We ran r²SCAN on BiRuO3F2 [C2/c] and found that its volume is 14.0 Å^3/atom. We ran r2SCAN+rVV10 on Ba2LaGaSe5 [#2] and found that its bulk-to-shear modulus ratio is 1.87, its P-wave velocity VP is 3.41 km s⁻¹, its transverse acoustic velocity is 1.91 km s⁻¹, its Debye sound velocity vD is 2.12 km s⁻¹, its Debye temp. is 202 K and its minimum lattice thermal conductivity is 0.41 W m⁻¹ K⁻¹. When TiCoAg [#107] is calculated with PET-OMat-S (machine-learned potential), the enthalpy of formation is -0.09 eV per atom. When the Mo 3d5/2 XPS peak of CaMoO3 [#62] is calculated with r2SCAN+U, the VBM-referenced binding energy (BE) is 229.06 eV. When α-quartz-type GaAsO4 [P3121] is calculated with r²SCAN, the lattice parameter a is 4.999 angstrom and the unit cell dimension c is 11.439 angstrom. Measurements on it find a = 5 Å (low quartz type). When the Mössbauer hyperfine parameters of 193Ir in W2Ru3Ir3 [#6] is calculated with r²SCAN, the mean isomer shift δ with respect to metallic iridium is 0.93 mm/s. When WMo2S4Se2 [#156] is calculated with mBEEF, the calculated min. direct gap is 0.536 eV. We ran evGW0@r2SCAN on Sc2Se3 [#15] and found that its calculated band gap Eg is 2.05 eV. As measured, Sc2Se3 (Fddd) has a band gap of 2.13 eV. We ran r²SCAN on the (10-10) surface of La3Pt2NiSn3 [P-62m] (6.6 Å film) and found that its mean distance to the closest neighbouring atom is 2.845 angstrom, its distance between the top and bottom atomic planes of the slab is 5.189 angstrom and its smallest interatomic separation is 2.634 angstrom. When Nb2Ru3Si2 [R3m] is calculated with r²SCAN, the bulk-to-shear modulus ratio is 2.30, the P-wave velocity VP is 6.66 km s⁻¹, the transverse acoustic velocity is 3.49 km s⁻¹, the Debye sound velocity vD is 3.91 km s⁻¹, the Debye temp. is 468 K and the minimum lattice thermal conductivity is 1.2 W m⁻¹ K⁻¹. We ran r²SCAN on BiMg2ScO6 [R3] and found that its Bi c-axis RMS displacement at 298 K is 0.056 angstrom, its r.m.s. amplitude of thermal vibration of Bi transverse to the c-axis at T = 298 K is 0.054 angstrom, its Mg c-axis RMS displacement at 298 K is 0.076 angstrom, its r.m.s. amplitude of thermal vibration of Mg transverse to the c-axis at T = 298 K is 0.070 angstrom, its Sc c-axis RMS displacement at 298 K is 0.065 angstrom and its r.m.s. amplitude of thermal vibration of Sc transverse to the c-axis at T = 298 K is 0.063 angstrom. We ran HSE on the (110) KTl2MoF6 surface [#225] (terminated by 2 F over KTl2MoF2, from the bulk band edges) and found that its conduction band minimum below the vacuum level is 2.34 eV. When an oxygen antisite on the bismuth site in Ba4Bi2O [#107] (2a (0, 0, 0.53)) is calculated with r2SCAN+rVV10 with HSE06 band edges, the trap level Et − Ev (+/0) is 0.99 eV. We ran r2SCAN + spin-orbit coupling on KZn4As2P [P4/mmm] and found that its SOC-corrected r2SCAN band gap is 0.18 eV. We ran HSE on CsPb2MoF8 [#2] and found that its largest sphere-integrated Mo moment magnitude is 1.75 μB. When ZnFe3N4 [P-43m] is calculated with r²SCAN, the crystallographic density Dx is 5.48 g/cm^3, the ΔE vs. competing phases is 68 meV atom⁻¹, the cohesive energy per atom is 4.38 eV per atom and the N(EF) is 0.34 per eV per atom. When RaO [Fm-3m] is calculated with r²SCAN, the enthalpy of formation is -2.57 eV per atom. When SrIr2As2 [#154] is calculated with r²SCAN, the conduction-band effective mass is 0.49 mₑ. When Ti4Co7Ni [#10] (pressurized to 5 GPa) is calculated with GGA-PBEsol, the minimum optical phonon frequency ω_min at the Γ point (imaginary modes negative) is -52.26 cm-1. We ran r²SCAN on PtSiBi [#12] and found that its occupation n_6p per Bi atom is 3.1 and its Bi 6p-band center vs. EF (occupied states) is -3.23 eV. When Pt2S2SeTe [#6] (shear strain of +0.75% between the [010] and [100] directions) is calculated with r2SCAN+D3(BJ), the mean distance to the closest neighbouring atom is 2.480 angstrom, the distance from sulfur to the closest atom in its first coordination shell is 2.437 angstrom and the maximum first-shell S–neighbour separation r_max is 2.480 angstrom. When ZrV3O9 [#9] is calculated with r2SCAN+U, the average atomic basin volume of zirconium from Bader analysis is 10.2 Å3, the average atomic basin volume of vanadium from Bader analysis is 8.1 Å3 and the average atomic basin volume of oxygen from Bader analysis is 18.7 Å3. When BaSnSe2F [#129] is calculated with r2SCAN+rVV10, the average atomic basin volume of barium from Bader analysis is 24.0 Å3, the average atomic basin volume of tin from Bader analysis is 21.5 Å3, the average atomic basin volume of selenium from Bader analysis is 32.9 Å3 and the average atomic basin volume of fluorine from Bader analysis is 14.3 Å3. When SrPbF6 [#166] (at the lattice parameters of SrGeF6) is calculated with LDA+U, the minimum optical phonon frequency ω_min at the Γ point (imaginary modes negative) is -179.2 cm-1.